Simulation summary

According to r2SCAN, PuP2O7 (Pa-3) has a ΔE_hull of 12 meV atom⁻¹, an E_coh per atom of 5.72 eV/atom, a mass density of 4.07 g cm⁻³ and a ΔE_f with SOC of -2.744 eV/atom. Experimentally, it has a density of 4.37 g/cm³ (cubic). At the HSE06 level, a random alloy of BN0.625P0.375 (P6_3/mmc) (remark: The cell didn't keep the structure that is given, since its atoms moved up to 1.5 Å from their sites, the atoms of one kind of site moved 0.48 Å together and it was strained by 20%, so its values are those of a distorted form) shows a calculated electronic band gap of 2.91 eV. At the r2SCAN level, La6AuSi2 (Immm) shows a formation enthalpy of -0.56 eV/atom. At the r2SCAN level, the (0001) TiGe2 surface (P6_222) shows an E_vac − E_F of 4.09 eV. According to r2SCAN, the 99Ru Mössbauer spectrum of Ir4RuFe (Cmc2_1) has an isomeric shift of ruthenium referred to Ru metal of -0.11 mm/s, an electric quadrupole interaction parameter eQV_zz for ruthenium of -0.14 mm/s, a principal component of the electric field gradient at the ruthenium site of -1.84 ×10²¹ V/m² and a ruthenium electric field gradient (EFG) asymmetry parameter of 0.08. According to r2SCAN, the (110) surface of AgTeO2(NO3) (Pbcn) (ending in Ag over 2 O) has a surface energy of 0.29 J m-2. At the r2SCAN level, AlMo2V (Ama2) shows an average volume of vanadium atoms by Bader partitioning of 11.4 Å3, an average volume of molybdenum atoms by Bader partitioning of 18.6 Å3 and an average volume of aluminum atoms by Bader partitioning of 9.9 Å3. At the r2SCAN+rVV10 level, C10H12AgN3O6 (P-1) shows a number of 2p electrons per nitrogen atom in filled states of 3.0, a barycentre of the filled part of the N 2p band referenced to the valence band edge E_v of -6.04 eV, a number of 1s electrons per hydrogen atom in filled states of 0.6 and a barycentre of the filled part of the H 1s band referenced to the valence band edge E_v of -6.92 eV. At the HSE06 + spin-orbit coupling level, electrons in CuBiSe2 (Pnma) shows a Seebeck coefficient at 600 K and a carrier concentration of 1e+18 cm⁻³ of -665 μV K⁻¹, a Seebeck coefficient at 600 K and a carrier concentration of 1e+19 cm⁻³ of -482 μV K⁻¹, a Seebeck coefficient at 600 K and a carrier concentration of 1e+20 cm⁻³ of -293 μV K⁻¹ and a Seebeck coefficient at 600 K and a carrier concentration of 1e+21 cm⁻³ of -126 μV K⁻¹. According to r2SCAN+rVV10 with HSE06 band edges, a vacancy on the lead sublattice (V_Pb) in rock salt PbSe (Fm-3m) (Δμ at the growth limit of lowest defect ΔH_f) has a formation energy (E_F = E_g/2) of -0.10 eV. At the r2SCAN level, Au4MgLa2Ge3 (P-4m2) shows a number of 5d electrons per lanthanum atom in filled states of 2.2, an occupied La 5d band centre relative to E_F of -2.50 eV, a number of 4f electrons per lanthanum atom in filled states of 0.2, an occupied La 4f band centre relative to E_F of -1.96 eV, a number of 5d electrons per gold atom in filled states of 9.6 and an occupied Au 5d band centre relative to E_F of -5.20 eV. According to r2SCAN, the (100) ZnCa3 surface (Cmcm) (top layer ZnCa3, then ZnCa3) has a tensile surface stress τ averaged over in-plane directions of 0.6 N/m.